DFT results

Crystal & Space group & Theory & Result & measured \\
\hline
Mg$_{5}$Zn$_{2}$O$_{7}$(311) surface & C2/m & r2SCAN meta-GGA & surface ionisation energy 5.26 eV & - \\
chalcostibite copper antimony disulphide & - & r2SCAN+rVV10 & hull distance 2 meV per atom; energy of cohesion 3.60 eV per atom; ρ$_{calc}$ 5.04 g/cm^3; formation energy with SOC -0.322 eV per atom & density = 4.95 g/cm³ (chalcostibite), formation enthalpy = -119 kJ/mol (298 K, EMF) \\
TiSnS$_{2}$Se$_{2}$ & Imm2 & MS0 & density of states N(E) averaged over approximately E$_{F}$ ± 0.4 eV 0.136 states/eV per atom & - \\
Zr$_{2}$NbAl & P4/mmm & r2SCAN meta-GGA & Zr–Nb nearest-neighbor distance 2.95 Å; Zr–Al nearest-neighbor distance 2.97 Å & - \\